DFT results

When Hf substituting for Zr (14-fold site) in MgZr6N (P-1) (1 in 18) is calculated with vdW-DF-cx, the near-Fermi-level density of states (DOS, window half-width ≈ 0.4 eV) is 0.978 states/eV per atom.
When rhombohedral SrPdO₃ (R3̄c) is calculated with r2SCAN, the cell volume per atom is 12.3 Å³ per atom.
When Sr3V2H2O5 (Immm) (at 600 K) is calculated with r2SCAN, the phonon frequency at which cumulative κ_lat reaches 50% of the total is 72 1/cm and the phonon frequency at which cumulative κ_lat reaches 90% of the total is 396 1/cm.
When tetragonal HfMn₂Ni₉ (P4/mmm) is calculated with r2SCAN, the spontaneous magnetization is 0.93 T and the spin polarization of the density of states at the Fermi level is -9 %.
We ran HSE06 on PbCmV2O8 (I-4m2) and found that its calculated band gap is 0.15 eV.
We ran DD-RSH-CAM on neutral Cuᵢ in trigonal Mn₂GeI₆ (P3̄1m) (27-site supercell) (remark: not the ground state) and found that its M_tot per cell is 29 μ_B and its highest spin moment of any atom is 4.660 μ_B.
We ran r²SCAN+rVV10 on orthorhombic HgCl₂ (Pnma) and found that its energy offset between the first and second valence bands is 0.00 eV.
When orthorhombic NaFe₃O₅ (Pnnm) is calculated with r²SCAN+U, the electron effective mass m_e* along the c direction is 1.2 m0.